DFT-r2SCAN predicts that orthorhombic Li₅PS₄F₂ in Amm2 has a ΔE(VB1–VB2) of 0.68 eV.
DFT-r2SCAN gives NiGeS in Pca21 a ΔE(VB1–VB2) of 0.35 eV.
r2SCAN+rVV10 gives monoclinic K₂BiScTe₄ in P2/m a ΔE(VB1–VB2) of 0.00 eV.
r2SCAN+rVV10 gives monoclinic RbAcSnS₃ in P2₁/m a ΔE(VB1–VB2) of 0.70 eV.
r2SCAN+rVV10 gives monoclinic C₈H₁₂I₂ in C2/c a ΔE(VB1–VB2) of 0.00 eV.
r2SCAN+rVV10 predicts that monoclinic C₁₆H₁₆O₂ in P2₁/c has a ΔE(VB1–VB2) of 0.00 eV.
r2SCAN+rVV10 gives monoclinic BiSbTe₃ in P2₁/m a ΔE(VB1–VB2) of 0.10 eV.
r2SCAN+rVV10 gives monoclinic NaSb in P2₁/c a ΔE(VB1–VB2) of 0.00 eV.
r2SCAN+rVV10 gives monoclinic Na₂In₂GeSe₆ in Cc a ΔE(VB1–VB2) of 0.01 eV.
r2SCAN+rVV10 predicts that K2CuMgCl5 in Cmc21 has a ΔE(VB1–VB2) of 0.00 eV.
r2SCAN+rVV10 gives rhombohedral K₂YInCl₆ in R3 a ΔE(VB1–VB2) of 1.76 eV.
DFT-r2SCAN gives vaterite CaCO₃ in C2/c a ΔE(VB1–VB2) of 0.00 eV.
r2SCAN+rVV10 gives C14H28N2O8 in P-1 a ΔE(VB1–VB2) of 0.02 eV.
DFT-r2SCAN predicts that orthorhombic Sr₃As₄S₉ in Pna2₁ has a ΔE(VB1–VB2) of 0.00 eV.
r2SCAN+rVV10 gives rhombohedral Rb₂MgCdCl₆ in R3̄m a ΔE(VB1–VB2) of 0.00 eV.
DFT-r2SCAN gives triclinic CsYSe₃O₈ in P1̄ a ΔE(VB1–VB2) of 0.02 eV.
r2SCAN+rVV10 gives In6SnTe10 in C2 a ΔE(VB1–VB2) of 0.14 eV.
r2SCAN+rVV10 gives monoclinic NaSb₂ in C2/m a ΔE(VB1–VB2) of 0.58 eV.
DFT-r2SCAN predicts that orthorhombic Ce₂O(AsO₄)₂ in Cmce has a ΔE(VB1–VB2) of 0.00 eV.
r2SCAN+rVV10 predicts that monoclinic BiAuS₂ in Cm has a ΔE(VB1–VB2) of 0.03 eV.
r2SCAN+rVV10 gives rhombohedral Na₂TlTbCl₆ in R3 a ΔE(VB1–VB2) of 0.78 eV.
DFT-r2SCAN predicts that monoclinic Ag₂Ti₄O₉ in C2/m has a ΔE(VB1–VB2) of 0.01 eV.